Formula & Symmetry & Functional & Remark & Result \\
\hline
Zr5Cu3 & P63/mcm & DFT (r2SCAN) & - & magnetic moment 1.40 μB/formula unit \\
MgIn2GeN4 & I-42m & hybrid DFT (HSE06) & - & total magnetic moment 0.00 μB/formula unit \\
Mg24GaAl15N32 & P1 & r²SCANh & - & magnetic moment 0.00 μB/formula unit \\
TiReSeTe3 & P3m1 & r²SCAN+rVV10+SOC & doubtful & net magnetic moment 0.35 μB per formula unit \\
Sc3Ti4N8 & I4/mmm & DFT (r2SCAN) & - & total spin moment 0.00 μB per formula unit \\
NaLaTa2O7 & Ima2 & DFT (r2SCAN) & - & total spin moment 0.00 μB/formula unit \\
YWB4 & Cmmm & DFT (r2SCAN) & - & net moment 0.00 μB/formula unit \\
HfCoSn & F-43m & DFT (r2SCAN) & - & total spin moment per formula unit 0.00 μB \\
CaSiP & Pnma & LAK & - & magnetic moment 0.00 μB/formula unit \\
Ba2NiSi & Pmmn & DFT (r2SCAN) & the magnetic order is undecided & net moment 0.27 μB/formula unit \\
YMoN2 & P63/mmc & DFT (r2SCAN) & - & total magnetic moment 0.00 μB per formula unit \\
Ni7Pt2 & P-31m & GAM & another spin order may be lower & net moment per formula unit 5.77 μB \\
In4GaAs5 & R3m & HSEsol & - & net moment per formula unit 0.00 μB \\
K2MgNiF6 & P4/mmm & PBE+U & - & total spin moment 0.00 μB/formula unit \\
AgCuHgSiSe4 & Pc & r²SCAN+rVV10 & - & total magnetic moment 0.00 μB/formula unit \\
Co3Cu2In & C2/m & SOGGA11 & another spin order may be lower & magnetic moment 4.04 μB per formula unit \\